Calculated properties

[r2SCAN meta-GGA] NiPd3Ag (C2/c, No. 15) (remark: another spin order may be lower): total spin moment = 1.60 μB per formula unit
[GGA-PBE] Zn2Mn3O8 (C2/m): total spin moment = 0.00 μB per formula unit
[GGA-PBEsol] CoAg2NiAl4 (Pmmm, No. 47): total spin moment = 0.34 μB per formula unit
[GGA-PBEsol] Ta6MnFeIr8 (Immm, No. 71) (remark: another spin order may be lower): total spin moment = 1.76 μB per formula unit
[r²SCAN+D3(BJ)-ATM] spinel CuGa2O4 (remark: another spin order may be lower): total spin moment = 1.00 μB per formula unit
[r2SCAN meta-GGA] LiNi3 (Imm2, No. 44): total spin moment = 1.67 μB per formula unit
[HSE06 hybrid DFT] K2Pd3Te4 (P6222, No. 180): total spin moment = 0.00 μB per formula unit
[PBE+U] LiMgFeF6 (P-31c) (remark: other calculations of this phase find no net moment): total spin moment = 5.00 μB per formula unit
[r2SCAN meta-GGA] InRu2O6 (P42/mnm, No. 136): total spin moment = 0.00 μB per formula unit
[GGA-PBE] Ag2YScO4 (C2/m): total spin moment = 0.00 μB per formula unit
[r2SCAN meta-GGA] Ba2Ru3In (R-3m, No. 166) (remark: the magnetic order is undecided): total spin moment = 2.96 μB per formula unit
[r2SCAN meta-GGA] LuTaGe (P4/nmm): total spin moment = 0.60 μB per formula unit
[r2SCAN meta-GGA] Co3PdFe3 (R3, No. 146) (remark: another spin order may be lower): total spin moment = 14.06 μB per formula unit
[r²SCAN+rVV10] Na2HgIn (F-43m, No. 216): total spin moment = 0.00 μB per formula unit
[mBEEF] WVS2Se2 (P3m1) (remark: another spin order may be lower): total spin moment = 1.00 μB per formula unit
[GGA-PBEsol] Bi4Ta6Nb12O13 (P4/mmm, No. 123): total spin moment = 0.00 μB per formula unit
[HSE06 hybrid DFT] BaSrCaFeSe6 (F-43m, No. 216) (remark: another spin order may be lower): total spin moment = 3.52 μB per formula unit
[r2SCAN meta-GGA] CaNi2Pt3 (P6/mmm, No. 191): total spin moment = 0.00 μB per formula unit
[r2SCAN meta-GGA] ScHfBeAl3 (R-3m, No. 166): total spin moment = 0.00 μB per formula unit
[BEEF-vdW] CoIrAg (I4mm) (remark: another spin order may be lower): total spin moment = 2.26 μB per formula unit
[GGA-PBEsol] LiFeBiNbO6 (Pm) (remark: another spin order may be lower): total spin moment = 5.0 μB per formula unit
[r²SCAN+U] LiVMoCl6 (R3, No. 146): total spin moment = 6.00 μB per formula unit
[r2SCAN meta-GGA] PuNiGa (P-62m, No. 189): total spin moment = 0.00 μB per formula unit
[r2SCAN meta-GGA] AcCuF6 (C2/m, No. 12): total spin moment = 0.00 μB per formula unit